{"formula": "tetragonal CsAuCl3 perovskite", "sg": "I4/mmm", "xc": "PBEsol", "formation energy [eV per atom]": -1.12}
{"formula": "KAlAs2O7", "sg": "P-1", "xc": "r2SCAN", "rms displacement at 298 K (As, a) [Å]": 0.069, "rms displacement at 298 K (As, b) [Å]": 0.069, "rms displacement at 298 K (As, c) [Å]": 0.068, "rms displacement at 298 K (O, a) [Å]": 0.096, "rms displacement at 298 K (O, b) [Å]": 0.094, "rms displacement at 298 K (O, c) [Å]": 0.094}
{"formula": "NiFeTeO6", "sg": "P42nm", "xc": "r²SCAN+U", "nearest neighbours (Te–O) [Å]": 1.90, "nearest neighbours (Ni–O) [Å]": 1.94, "nearest neighbours (Fe–O) [Å]": 1.97}
{"formula": "Zr4IrPd", "sg": "P4/mcc", "xc": "r2SCAN", "formation energy [eV per atom]": -0.60}
{"formula": "Ba5Sr2Ag", "sg": "Pbam", "xc": "r2SCAN", "states at the Fermi level per eV per atom of its element (Ba 5d)": 0.86, "states at the Fermi level per eV per atom of its element (Sr 4d)": 0.69, "states at the Fermi level per eV per atom of its element (Ag 4d)": 0.025}
{"formula": "KMgBi", "sg": "P4/nmm", "case": "hole carriers", "xc": "HSE06+SOC", "Seebeck coefficient at 600 K (doping 1e+18 per cm³) [μV/K]": 450, "Seebeck coefficient at 600 K (doping 1e+19 per cm³) [μV/K]": 312, "Seebeck coefficient at 600 K (doping 1e+20 per cm³) [μV/K]": 129, "Seebeck coefficient at 600 K (doping 1e+21 per cm³) [μV/K]": 59}
{"formula": "junction between In0.25Al0.375Ga0.375As and InGaAs (In content 31.25%) grown on In0.375Al0.625As(001)", "xc": "HSE06+SOC", "electron barrier from the first layer into the second [eV]": -0.423, "hole barrier from the first layer into the second [eV]": -0.185, "theoretical first layer's gap [eV]": 1.33, "theoretical second layer's gap [eV]": 0.719}
{"formula": "RhSn3", "sg": "Cmce", "xc": "r2SCAN", "resistivity times mean free path along worst axis [×10⁻¹⁶ Ω m²]": 46.7}
{"formula": "C4Br4S3", "sg": "P-1", "case": "(010)-plane biaxial strain: -0.75%", "xc": "HSE06+D3", "remark": "doubtful", "hole mass (harmonic mean over directions) [m_e]": 3.385}
{"formula": "C14H18Cl2N2O2Pd", "sg": "P21/c", "xc": "r²SCAN+SOC", "valence spin splitting [meV]": 0.00, "valence spin splitting coefficient α [eV Å]": 0.00, "conduction spin splitting [meV]": 0.00, "conduction spin splitting coefficient α [eV Å]": 0.00}
{"formula": "GaB2NSb2", "sg": "P3m1", "xc": "HSEsol", "theoretical band gap [eV]": 0.00}
{"formula": "Si2O3NH", "sg": "R3m", "case": "start: r²SCAN", "xc": "GW (G0W0 from r²SCAN)", "theoretical band gap [eV]": 8.38}